DFT results

r²SCAN gives AgAlS2 (P3m1) a spontaneous polarization P<sub>s</sub> of 15.5 μC/cm², an upper limit on the depth of the polar energy well of -16.8 meV atom⁻¹, an upper bound on the theoretical polarization switching field of 93.4 MV/cm and an E<sub>nonpolar</sub> − E<sub>polar</sub> of -16.8 meV atom⁻¹.
r²SCAN gives HoScS<sub>3</sub> (Pnma) a spontaneous polarization P<sub>s</sub> of 0.0 μC/cm².